DFT results

orthorhombic PbBiO2Cl in Pnma, #62, gap: HSE06, wavelength: 193, period: 100, width: 30, height: 150
functional: Meep, on r2SCAN+rVV10 with the gap of HSE06
wire-grid polarizer extinction ratio at 193 nm: 31.6 dB
wire-grid polarizer transmittance at 193 nm: 25 %

trigonal Gd3AsS2 in P-3m1, #164
functional: Meep, on r2SCAN+rVV10
wire-grid polarizer extinction ratio at 193 nm: 30.4 dB
wire-grid polarizer transmittance at 193 nm: 27 %

tetragonal Si2BAs in I-42d, #122, gap: G0W0, wavelength: 193, period: 100, width: 30, height: 150
functional: Meep, on r2SCAN+rVV10 with the gap of G0W0@r2SCAN
wire-grid polarizer extinction ratio at 193 nm: 24.5 dB
wire-grid polarizer transmittance at 193 nm: 42 %

Sc2CuSi2 in C2/m
functional: Meep, on r2SCAN
wire-grid polarizer extinction ratio at 193 nm: 20.8 dB
wire-grid polarizer transmittance at 193 nm: 31 %